DFT results

| Compound | Symmetry | Theory | Result |
|---|---|---|---|
| trigonal Cd2Ga2S5 | P-3m1, #164 | BEEF-vdW | cell volume V (Z = 1) 205.6 Å³ |
| TiBe | Pm-3m | r²SCAN | unit cell volume (2 atoms) 25.10 Å³ |
| hexagonal Ti2MoB6 | P6/mmm, #191 | r²SCAN | conventional cell volume (9 atoms) 76.86 Å³ |
| orthorhombic Zr4Ti2NbBi | Amm2, #38 | MACE-MPA-0 (machine-learned potential) | cell volume (16 atoms) 338.6 Å³; volume per atom 21.16 Å³ |
| rhombohedral Ca3SnN3 | R-3, #148 | r²SCAN | cell volume (hexagonal axes) 774.5 Å³; number of formula units Z 6 |
| tetragonal Fe8Ga | I4/mmm, #139 | r²SCAN | cell volume V (18 atoms) 215.1 Å³ |
| orthorhombic ZrNi2Cu3 | Cmmm, #65 | MACE-MPA-0 (machine-learned potential) | cell volume 162.0 Å³; number of formula units Z 2 |
| tetragonal W4Rh | I4/m, #87 | rev-vdW-DF2 | unit cell volume (10 atoms) 156.4 Å³ |
| rhombohedral Ir2CoAl4 | R-3m, #166 | GGA-PBEsol | volume of the unit cell (hexagonal axes) 298.5 Å³; number of formula units Z 3 |
| PdTiF6 | R-3 | r2SCAN+rVV10 | volume of the conventional unit cell (hexagonal axes) 308.2 Å³; number of formula units Z 3 |
| tetragonal CuCr2PaO8 | I-4m2, #119 | r2SCAN+U | cell volume V 302.6 Å³; number of atoms in the cell 24 |
| Ba2AuScO6 | R-3m | r²SCAN | cell volume (hexagonal axes) 867.0 Å³; number of atoms in the cell 60 |